Calculated properties

When CoFe₂Ge₈Ni (space group Immm) is calculated with HSE06 (remark: doubtful), the volume of the conventional unit cell (24 atoms) is 404.2 Å³.

When marcasite-type As₂Os is calculated with LDA, the unit-cell volume is 100.2 Å³ and the number of atoms in the cell is 6.

When BaSrZn₄ (space group Immm) is calculated with SG4, the cell volume V is 307.3 Å³ and the number of atoms in the cell is 12.

We ran LDA on N₃NbTa₂ (space group P6₃/mmc) and found that its cell volume (Z = 2) is 125.0 Å³.